Calculated properties

Within GFN1-xTB (tight binding), tetragonal PbTe₂ (I4/mcm) is found to have a softest optical mode frequency at q = 0 (negative if unstable) of -54.41 cm^-1.
Within r2SCAN+rVV10, monoclinic InAgTeS (Cc) is found to have an average phonon frequency of the Ag atoms of 73 cm^-1, an average phonon frequency of the In atoms of 118 cm^-1, an average phonon frequency of the Te atoms of 109 cm^-1 and an average phonon frequency of the S atoms of 244 cm^-1.
Within r2SCAN+rVV10, a film of Re (0001) on ZrO₂ (001) (tetragonal zirconia structure) (remark: this method failed a lab check: a work of adhesion's change between two substrates) is found to have a work of separation of 1.52 J m-2, a metal–substrate work of adhesion W_a (not exceeding 2σ_metal) of 1.52 J m-2 and a Young–Dupré contact angle of 122 °.
tetragonal Zn₆AuFe (P4/mmm) was studied in DFT (r2SCAN), where its rigidity modulus equals 34.5 GPa, its elastic modulus equals 94.3 GPa, its Poisson ratio (ν) equals 0.36, its density equals 9.56 g/cc, its bulk modulus B equals 116 GPa and its A^U equals 2.3.
orthorhombic AgZrB (Cmcm) was studied in DFT (r2SCAN), where its average net Bader charge per Zr atom equals 1.60 e, its average net Bader charge per Ag atom equals -0.52 e and its average net Bader charge per B atom equals -1.08 e.
A neutral Ti vacancy in TiNiP (Pnma) (Ti-rich) was studied in DFT (r2SCAN), where its energy of formation equals 2.27 eV.
rhombohedral RbBrO₃ (R3m) was studied in r2SCAN shifted to the HSE06 gap, where its energy at which direct absorption first reaches 1 per micrometre equals 5.41 eV, its theoretical onset energy in excess of the band gap E_g equals 0.00 eV, its energy at which direct absorption first reaches 10 per micrometre equals 5.67 eV, its direct optical absorption coefficient α at λ = 589 nm equals 0.00 per μm and its ideal PCE at 0.5 μm absorber thickness (direct transitions only) equals 0.0 %.
Within r2SCAN+SOC, electron carriers in orthorhombic PtLi₂H₂ (Immm) (remark: The undoped crystal's own electrons and holes change the coefficient by 10 μV/K or more up to 10²¹ per cm³ at 300 K, up to 10²¹ at 600 K and up to 10²¹ at 900 K, and the second set's often at heavier doping and lower temperature too. Those values, of which some even have their sign reversed, hang on the overlap, and on giving electrons and holes the same relaxation time. r2SCAN can close a real gap. HSE06 gives these bands no gap) is found to have a 300 K Seebeck coefficient when doped to 1e+18 carriers per cubic centimeter of 6 μV K⁻¹, a 300 K Seebeck coefficient when doped to 1e+19 carriers per cubic centimeter of 6 μV K⁻¹, a 300 K Seebeck coefficient when doped to 1e+20 carriers per cubic centimeter of 7 μV K⁻¹ and a 300 K Seebeck coefficient when doped to 1e+21 carriers per cubic centimeter of 12 μV K⁻¹.
Within DFT (r2SCAN), monoclinic SrZnSe₂O₆ (P2₁/c) is found to have a bulk modulus B_0 of 32 GPa.
Within r2SCAN's bands fitted to HSE06's (with spin-orbit coupling), monoclinic Ga₂Se₅ (C2) (temperature: 900, bands: hse06, carriers: holes, doping: 19) is found to have a band-gap energy of the bands employed, from HSE06 with spin-orbit coupling (SOC) of 2.29 eV.
C3H7NO7Zn (P212121) was studied in r2SCAN+rVV10, where its average net Bader charge per N atom equals -0.64 e, its average net Bader charge per H atom equals 0.35 e, its average net Bader charge per Zn atom equals 1.44 e, its average net Bader charge per C atom equals 1.71 e and its average net Bader charge per O atom equals -1.20 e.
Within r2SCAN with HSE06 band edges, Li on Be's site in SrBe3O4 (P-62c) (site 4f at 1/3 2/3 0.57, in the growth that favours it most) (remark: further charges may be stable) is found to have a formation energy for E_F in the middle of the band gap of 0.28 eV.
Within r2SCAN with HSE06 band edges, oxygen on the phosphorus site in orthorhombic AlCa₃P₃ (Pnma) (4c site at fractional coordinates (0.1, 0.25, 0.88), growth optimized for forming this defect) is found to have a formation energy for E_F in the middle of the band gap of 0.52 eV.
Within r2SCAN+rVV10, rhombohedral ZnRhBa₂ (R3m) is found to have a free-carrier plasma frequency of 2.61 eV, a figure of merit ρ_0λ of 27.7 ×10⁻¹⁶ Ω m², a minimum plasma energy ħω_p of 2.52 eV, a highest plasma frequency ω_p in any direction of 2.66 eV and a ρ_0λ along the best axis of 27.5 ×10⁻¹⁶ Ω m².
K2RuNb3O11 (P1) was studied in DFT (r2SCAN), where its rigidity modulus equals 77 GPa and its elastic modulus equals 198 GPa.
hexagonal ZnNiSm (P-62m) was studied in DFT (r2SCAN), where its λ at the reflectance dip equals 580 nm and its reflectance at the local minimum of the reflection spectrum equals 54 %.
Within r2SCAN+rVV10, trigonal CdPb₂CaTe₂O₁₂ (P-3) is found to have a theoretical electronic band gap of 1.73 eV.
the Nd₂O₂Se (0001) (P-3m1)/Cu₂HgSiSe₄ (010) (Pmn2₁) interface was studied in r2SCAN+rVV10, where its work of separation equals 0.666 J m-2, its shortest nearest-neighbour distance across the interface equals 2.01 Å and its interface dipole (ID) equals -0.738 eV.
Within DFT (r2SCAN), tetragonal AcAg₂NaF₈ (I422) is found to have a nearest-neighbour Ag–F distance of 2.10 Å, a nearest-neighbour Na–F distance of 2.46 Å and a nearest-neighbour Ac–F distance of 2.50 Å.
triclinic NiAg₂GeS₄ (P1) was studied in DFT (r2SCAN), where its energy above the convex hull equals 16 meV per atom, its energy of cohesion equals 3.59 eV atom⁻¹ and its density equals 4.74 g/cc.
the (110) tetragonal Au₃Ni surface (P4/mmm) (6.1 Å thick film) was studied in DFT-PBEsol (remark: doubtful), where its near-Fermi-level density of states (DOS, window half-width ≈ 0.2 eV) equals 1.121 states/eV per atom.
Within r2SCAN+SOC, electrons in SrSnS2 (Cm) (remark: The undoped crystal's own electrons and holes change the coefficient by 10 μV/K or more up to 10¹⁸ per cm³ at 900 K, and the second set's often at heavier doping and lower temperature too. Those values hang on the gap, and on giving electrons and holes the same relaxation time. r2SCAN usually makes a gap too narrow. HSE06 gives these bands a gap of 0.82 eV) is found to have a peak relaxation-time-normalized power factor at room temperature of 5.3 ×10¹⁰ W/(m K² s), a peak relaxation-time-normalized power factor at 600 K of 14 ×10¹⁰ W/(m K² s) and a peak relaxation-time-normalized power factor at 900 K of 32 ×10¹⁰ W/(m K² s).
delafossite CuScO2 (R-3m) was studied in DFT (r2SCAN), where its hole effective mass in the ab plane equals 1.7 m₀ and its hole eff. mass (c direction) equals 5.9 m₀.
Within r2SCAN+SOC, holes in orthorhombic GaY₃S₆ (Cmc2₁) is found to have a (PF/τ)_max (300 K, abs(S) ≥ 100 μV/K) of 9.4 ×10¹⁰ W/(m K² s).